Calculated properties

AlBa$_{2}$N$_{3}$Ni in #63 | r2SCAN | unit cell volume 513.5 Å³ | number of atoms in the cell 28
Au$_{2}$Ba$_{3}$OSr in #12 | r2SCAN | unit cell volume 449.0 Å³ | number of atoms in the cell 14 | volume per atom 32.07 Å³
ZrSe3 in P21/m | vdW-DF-cx | unit cell volume 186.3 Å³ | number of formula units Z 2
Bi$_{2}$CdO$_{4}$ in #141 | r2SCAN | unit cell volume (Z = 16) 1982 Å³
MnO$_{12}$TiV$_{4}$ in #5 | r2SCAN+U | unit cell volume 497.9 Å³ | number of formula units Z 2
AgAuTi$_{2}$ in #25 | r2SCAN | unit cell volume (4 atoms) 68.02 Å³
AsCsNb2Se2 in P-6m2 | r2SCAN+rVV10 | unit cell volume (Z = 1) 133.5 Å³
La$_{3}$NbS$_{5}$ in #193 | r2SCAN+rVV10 | unit cell volume (Z = 2) 399.8 Å³
Hg$_{3}$Sb in #225 | PBE | unit cell volume (Z = 4) 419.2 Å³
CuPdNi2Ge2 in P4mm | LDA | unit cell volume 77.33 Å³ | number of atoms in the cell 6 | volume per atom 12.89 Å³
Ta2W6NbMo in Amm2 | r2SCAN+rVV10 | unit cell volume (20 atoms) 325.2 Å³
PtSSe in P21/m | optB88-vdW | unit cell volume 123.3 Å³ | number of atoms in the cell 6 | volume per atom 20.55 Å³